Simulation summary

- monoclinic Al$_{8}$Pt$_{3}$Ca$_{3}$ in C2/m, no. 12: r2SCAN L* (CIELAB colour) 81, CIELAB a* (+ red, − green) -2, b* coordinate in CIELAB colour space 7, CIELAB chroma C* 7
- cubic GaSb(100)/monoclinic Ga$_{2}$O$_{3}$(100) heterojunction: r2SCAN+rVV10 with HSE06 band edges valence band step from Ga$_{2}$O$_{3}$ to GaSb 4.11 eV, conduction band step from Ga$_{2}$O$_{3}$ to GaSb 0.552 eV
- monoclinic ordered ZnGeSb$_{1.5}$As$_{0.5}$ in C2, no. 5: PBEsol D$_{calc}$ 5.584 g cm⁻³, avg. NN distance r$_{NN}$ 2.516 Å, lattice constant a 13.26 Å, b lattice parameter 5.998 Å, cell length c 5.979 Å, ∠(a, c) of the conventional cell 116.3 deg
- tetragonal ordered GaSb$_{0.75}$As$_{0.25}$ in I-42m, no. 121, point defect Si$_{Ga}$, in the growth limit that most favours this defect: r2SCAN+rVV10 with HSE06 band edges E$_{form}$ at the VBM (q = +1) 0.28 eV, E$_{form}$ at the VBM (q = 0) 1.15 eV, E$_{form}$ at the VBM (q = -1) 2.74 eV
- rhombohedral RuZnMg$_{2}$O$_{6}$ in R3, no. 146: r2SCAN avg. on-site spring constant k of Mg 158 N/m, avg. on-site spring constant k of Zn 139 N/m, avg. on-site spring constant k of Ru 567 N/m, avg. on-site spring constant k of O 193 N/m
- AgSnAsS4 in Imma: r2SCAN energy above the hull (EAH) 53 meV atom⁻¹, atomization energy per atom 3.23 eV per atom, D$_{calc}$ 4.60 g cm⁻³, energy of formation including the spin-orbit interaction -0.256 eV per atom
- tetragonal NiPdCaP$_{2}$ in I-4m2, no. 119, under uniaxial strain of +1.2% in the [001] direction: r2SCAN lattice constant a 4.008 Å, cell length c 9.646 Å, D$_{calc}$ 5.725 g cm⁻³, avg. NN distance r$_{NN}$ 2.460 Å, smallest first-neighbour distance of phosphorus 2.241 Å, longest P–neighbour distance in the first coordination sphere 2.384 Å
- rhabdophane-type cerium orthophosphate, 300 K: r2SCAN+U phonon frequency below which 50% of the heat is carried 54 cm-1, phonon frequency below which 90% of the heat is carried 153 cm-1
- trigonal CaBa$_{2}$Se$_{3}$ in P-3m1, no. 164, 600 K: r2SCAN+rVV10 frequency at which the normalised accumulated lattice thermal conductivity for 100 nm crystallites reaches 50% 58 cm-1, frequency at which the normalised accumulated lattice thermal conductivity for 100 nm crystallites reaches 90% 109 cm-1
- double perovskite YBa$_{2}$SbO$_{6}$, point defect Ba$_{Y}$: r2SCAN with HSE06 band edges (remark: further charges may be stable) trap depth E$_{c}$ − E$_{t}$ (+/−) 5.24 eV
- hexagonal Ga$_{5}$Ba$_{5}$As in P-6m2, no. 187: r2SCAN mean energy of the filled arsenic 4s states measured from the Fermi level -10.18 eV, occupation n_4p per As atom 4.8, mean energy of the filled arsenic 4p states measured from the Fermi level -2.23 eV
- RuSrSi$_{2}$, (010) surface slab, film thickness ~8 Å, plane indexed on the ordered lattice, Os replacing the outermost Ru atoms: r2SCAN work function Φ 3.6 eV
- monoclinic Ti$_{3}$Zn$_{2}$O$_{8}$ (111) in C2/m, no. 12, O termination above O and Ti, from the bulk band edges: r2SCAN surface ionisation energy 7.4 eV
- hexagonal RuScGe in P-62m, no. 189: r2SCAN interband ε$_{2}$ at 0.5 eV 3.7, interband ε$_{2}$ at 0.75 eV 17, interband ε$_{2}$ at 1 eV 23, interband ε$_{2}$ at 1.25 eV 19, interband ε$_{2}$ at 1.5 eV 24, interband ε$_{2}$ at 2 eV 20
- monoclinic WNiCa$_{2}$O$_{6}$ in C2/m, no. 12: r2SCAN+U theoretical minimum direct band gap 3.41 eV, theoretical energy gap including spin-orbit interaction 3.31 eV
- tetragonal Cu$_{2}$BaSb$_{2}$ in P4/nmm, no. 129: r2SCAN+rVV10 D$_{calc}$ 7.27 g cm⁻³, E$_{hull}$ (compound itself excluded from the hull) -15 meV atom⁻¹, atomization energy per atom 3.77 eV per atom, DOS(E$_{F}$) 0.31 per eV per atom
- Ba4Si2Se3S5 in P1: r2SCAN+D3(BJ)-ATM highest phonon frequency at q = 0 for the cell used in the calculation 532.3 cm-1
- tetragonal ordered Mg$_{0.4}$Hg$_{0.2}$Zn$_{0.4}$Se in I-4m2, no. 119: r2SCAN+rVV10 V/N 25 Å³ per atom
- monoclinic PaTl$_{2}$RbSe$_{4}$ in P2/m, no. 10: r2SCAN+rVV10 electron effective mass 4.00 mₑ
- HfNbRuNi in P4mm: SevenNet-l3i5 (machine-learned potential) bulk modulus B 191 GPa
- BeTe in F-43m, start: r²SCAN: G₀W₀@r2SCAN minimum direct band gap E$_{g}$ (G0W0 on r2SCAN) 5.06 eV, energy difference between the lowest direct and fundamental quasiparticle gaps (G₀W₀, r²SCAN starting point) 1.83 eV; vs experiment: smallest direct gap 4.2 eV
- tetragonal ordered YNi$_{2}$Ge$_{1.5}$Si$_{0.5}$ in P-4m2, no. 115: r2SCAN real part of the dielectric function at 633 nm -3.8, imaginary dielectric function ε$_{2}$(633 nm) 13
- rhombohedral PtFrF$_{6}$ in R-3m, no. 166: PET-MAD-S 1.6 (machine-learned potential) (remark: doubtful: it relaxed to a cell whose proportions differ from the given one's by over 8%) V/N 18 Å³ per atom
- double perovskite NbLuSr$_{2}$O$_{6}$: r2SCAN B/G ratio 1.83, longitudinal wave velocity 6.39 km/s, shear sound velocity 3.59 km/s, mean sound speed 4.00 km/s, T$_{D}$ 497 K, amorphous limit of the lattice thermal conductivity 1.3 W m⁻¹ K⁻¹
- tetragonal ScCaB$_{12}$ in P4/mmm, no. 123: r2SCAN C$_{abs}$/V of a small sphere in water (400–700 nm) 11 μm²/μm³, C$_{abs}$/V of a small sphere in water (700–1350 nm) 10 μm²/μm³
- Y2Ir3ZnGe4 in P-4m2: r2SCAN occupation n_4s per Ge atom 1.4, mean energy of the filled germanium 4s states measured from the Fermi level -9.58 eV, occupation n_4p per Ge atom 3.0, mean energy of the filled germanium 4p states measured from the Fermi level -3.96 eV
- Rb2HgSnTe4 in I-42m: HSE06+SOC S$_{undoped}$(600 K) -481 μV K⁻¹, S$_{undoped}$(900 K) -330 μV K⁻¹
- monoclinic RhMg$_{2}$Ca$_{3}$ in C2/c, no. 15: r2SCAN L* (CIELAB colour) 81, CIELAB a* (+ red, − green) -1, b* coordinate in CIELAB colour space 2, CIELAB chroma C* 2
- tetragonal Gd$_{3}$Si$_{6}$N$_{11}$ in P4bm, no. 100: r2SCAN energy above the hull (EAH) 0.0 meV atom⁻¹, atomization energy per atom 6.15 eV per atom, D$_{calc}$ 5.48 g cm⁻³
- rhombohedral TaSeS in R3m, no. 160: r2SCAN+rVV10 rigidity modulus 32.2 GPa, Young's modulus of elasticity 79.8 GPa, Poisson's ratio σ 0.24, D$_{calc}$ 7.74 g cm⁻³, bulk modulus 38.6 GPa, universal elastic anisotropy index 4.5
- tetragonal BiNi$_{2}$Zr$_{2}$ in P4/mbm, no. 127: r2SCAN occupation n_6p per Bi atom 3.6, mean energy of the filled bismuth 6p states measured from the Fermi level -4.01 eV
- cubic CdAu$_{3}$ in Pm-3m, no. 221: r2SCAN formation enthalpy -0.2 eV per atom